crystal & space group & method & result & experiment \\
\hline
tetragonal B$_{16}$OsV$_{15}$ & P-4m2 & DFT-r2SCAN & density 6.50 g/cm³; energy above competing phases 17 meV/atom; cohesive energy 6.40 eV/atom; states at Fermi level 0.44 per eV per atom & - \\
orthorhombic Co$_{3}$Ge$_{5}$Nd$_{2}$ & Ibam & DFT-r2SCAN & density 8.14 g/cm³ & - \\
orthorhombic ordered Ba$_{0.125}$Ca$_{0.875}$ & Immm & DFT-r2SCAN & density 1.87 g/cm³ & - \\
orthorhombic AlB$_{3}$Bi$_{2}$P$_{2}$ & Cmm2 & DFT-r2SCAN & density 6.200 g/cm³; mean distance to the nearest neighbour 2.124 Å; lattice constant a 6.661 Å; lattice constant b 7.507 Å; lattice constant c 5.777 Å; mean distance from the Bi site to its 4 nearest neighbours 2.564 Å & - \\
hexagonal Co$_{12}$P$_{7}$Tm$_{2}$ & P-6 & DFT-r2SCAN & density 8.58 g/cm³ & - \\
CuCoF4 & Cmmm & r²SCAN+U & density 4.83 g/cm³ & - \\
orthorhombic Co$_{3}$Ge$_{5}$Pr$_{2}$ & Ibam & DFT-r2SCAN & density 7.97 g/cm³ & - \\
monoclinic sodium monouranate & P2/m & r²SCAN+rVV10 & density 5.54 g/cm³; energy above competing phases 33 meV/atom; cohesive energy 5.61 eV/atom & Na2UO4 (phase not stated): density 5.51 g/cm³ \\